Crystal & Space group & System & Theory & Remark & Result \\
\hline
Y4As2PSe & P2/m & - & r2SCAN meta-GGA & - & bulk modulus 85 GPa \\
tetragonal AuGe4Te5 & #139 & - & r2SCAN+rVV10 & - & nearest neighbours (Au–Te) 2.92 Å; nearest neighbours (Ge–Te) 2.92 Å \\
CaPd2As & Pnma & - & r2SCAN meta-GGA & - & reflectance (450 nm) 45 %; reflectance (550 nm) 42 %; reflectance (633 nm) 47 %; reflectance (650 nm) 47 % \\
monoclinic Rb2TiMo3O12 & #5 & - & r2SCAN meta-GGA & - & volume 17.9 Å³ per atom \\
rhombohedral YZrAs2 & #166 & - & r2SCAN meta-GGA & metallic, and in good metals electrons carry most of the heat & electronic thermal conductivity by Wiedemann Franz at 300 K 27 W/(m K); bulk over shear modulus 1.60; longitudinal sound speed 5.53 km/s; transverse sound speed 3.23 km/s; mean sound speed 3.58 km/s; Debye temperature 379 K; minimum lattice thermal conductivity 0.84 W/(m K) \\
IrP2O5 & P1 & - & r2SCAN+rVV10 & - & density 5.69 g/cm³; energy above competing phases 211 meV/atom; cohesive energy 5.30 eV/atom \\
MnTiN2 & I-42d & (110) surface & r2SCAN meta-GGA & - & surface ionization energy 3.53 eV \\
Zr4InGe & P4/mcc & - & r2SCAN meta-GGA & - & plasma frequency 3.21 eV; rms Fermi velocity 3.30 ×10⁵ m/s; resistivity times mean free path 17.0 ×10⁻¹⁶ Ω m²; lowest plasma frequency 2.89 eV; highest plasma frequency 3.78 eV; resistivity times mean free path along best axis 13.7 ×10⁻¹⁶ Ω m² \\
rhombohedral MnCo5Al4 & #166 & - & r2SCAN meta-GGA & - & bulk modulus 188 GPa \\
Ti5WGa4 & P4/mmm & - & r2SCAN meta-GGA & - & magnetic moment 0.10 μB per atom \\
cubic CaLaAgIn & #216 & - & r2SCAN meta-GGA & metallic, and in good metals electrons carry most of the heat & bulk over shear modulus 2.61; longitudinal sound speed 3.49 km/s; transverse sound speed 1.75 km/s; mean sound speed 1.97 km/s; Debye temperature 192 K; minimum lattice thermal conductivity 0.42 W/(m K) \\
trigonal Te & P3121 & - & r2SCAN+rVV10 & - & electrons per atom (filled shells, Te 5s) 1.9; band centre from the valence band top (filled shells, Te 5s) -11.45 eV; electrons per atom (filled shells, Te 5p) 4.0; band centre from the valence band top (filled shells, Te 5p) -3.14 eV \\
TaOI2 & C2/m & O vacancy & r2SCAN+rVV10 with HSE06 band edges & - & emission width at 300 K (electron capture at charge +2) 0.41 eV \\
monoclinic Fr2PuO2Cl4 & #12 & - & r2SCAN+U & - & magnetic moment 0.22 μB per atom \\
cubic Nb6NiRh & #200 & - & r2SCAN meta-GGA & - & permittivity at 633 nm (ε1) -6.0; permittivity at 633 nm (ε2) 38 \\
cubic Sr2LuPO6 & #225 & started as R-3 & vdW-DF-cx & - & volume 11.8 Å³ per atom \\
tetragonal Os4Rh5 & #139 & on the lattice of Os4Pt5 & r2SCAN+rVV10 & - & density of states within about 0.2 eV of the Fermi level 0.839 states/eV per atom \\
monoclinic VOF2 (vanadyl difluoride) & #14 & - & PBEsol+U & doubtful & theoretical widest gap near the Fermi level 1.627 eV \\
monoclinic In2CuGa3O6 & #12 & +3% biaxial strain in the (001) plane, other dimensions held & r2SCAN meta-GGA & - & density of states within about 0.4 eV of the Fermi level 0.202 states/eV per atom; energy relative to the unstrained cell 21.63 meV/atom; mean in-plane stress, positive in tension 8.893 GPa \\
monoclinic C4H8CuN4O8 & #15 & - & r2SCAN+rVV10 & - & field gradient Vzz (Cu) -15.3 ×10²¹ V/m²; field gradient's asymmetry (Cu) 0.23; quadrupole coupling size (Cu) 81.3 MHz; highest NQR line (Cu) 41.0 MHz \\
C2H4CuN8O2 & P-1 & (010) surface, ending in NH over N, from the bulk band edges & HSE06 hybrid DFT & - & surface electron affinity 3.91 eV \\
I-42d ZnGeAs2(110) on F-43m GaAs(110) & - & - & r2SCAN+rVV10 with dielectric-dependent hybrid r2SCAN band edges & not checked against measurements & valence offset (film less substrate) 0.13 eV; conduction offset (film less substrate) -0.24 eV \\
tetragonal Y3Rh2Ag & #123 & - & r2SCAN meta-GGA & - & field gradient Vzz (Rh) -0.10 ×10²¹ V/m²; field gradient's asymmetry (Rh) 0.00; field gradient Vzz (Ag) 1.47 ×10²¹ V/m²; field gradient's asymmetry (Ag) 0.00 \\
melt-quenched amorphous Zr18.18Al18.18O63.64 (at.%) & - & point defect P(Al), mean over sites & HSE06 hybrid DFT & this method missed its lab check; a learned potential made the glass & vertical level above valence band (charge 0 to +1) 0.53 eV; vertical level below conduction band (charge 0 to +1) 4.74 eV; vertical level above valence band (charge -1 to 0) 2.67 eV; vertical level below conduction band (charge -1 to 0) 2.56 eV \\
Sr2ZnAsN & P21/m & - & r2SCAN meta-GGA & - & mean phonon frequency (Sr) 123 cm-1; mean phonon frequency (Zn) 168 cm-1; mean phonon frequency (As) 138 cm-1; mean phonon frequency (N) 381 cm-1 \\
trigonal TlPt2Se3 & #164 & point defect Cl(Se) & r2SCAN with HSE06 band edges & - & transition level above valence band (+1/0) 0.52 eV; transition level below conduction band (+1/0) 0.47 eV; transition level above valence band (0/-1) 0.86 eV; transition level below conduction band (0/-1) 0.13 eV \\
monoclinic KTeO2F & #14 & - & r2SCAN meta-GGA & - & electron density of states mass 7.0 m_e; effective density of conduction states at 300 K 4.6e+20 per cm³; distance to the next conduction band 0.00 eV; hole mass 20 m_e; hole density of states mass 13 m_e; effective density of valence states at 300 K 1.2e+21 per cm³ \\
Tl2CaMgBr6 & R-3 & - & r2SCAN+rVV10 & - & hole mass (in the ab plane) 2.5 m_e; hole mass (along c) 3.1 m_e \\
Mg3HgAg2 & P4/mmm & - & GGA-PBEsol & - & formation energy -0.27 eV per atom \\
rhombohedral CoNiGe4 & #166 & - & r2SCAN meta-GGA & - & shear modulus 46.4 GPa; Young's modulus 124 GPa; Poisson ratio 0.34; density 7.60 g/cm³; hydrostatic bulk modulus 130 GPa; universal anisotropy index 0.07 \\
InGaAs2(112) [zincblende (110)]/ZnGeAs2(110) heterointerface, lattice match 2 & - & - & r2SCAN+rVV10 with dielectric-dependent hybrid r2SCAN band edges & not checked against measurements & valence offset (film less substrate) 0.00 eV; conduction offset (film less substrate) -0.39 eV \\
orthorhombic SrFeN3 & #63 & - & r2SCAN meta-GGA & has imaginary modes; without LO-TO splitting & highest zone-center phonon 1584 cm⁻¹ \\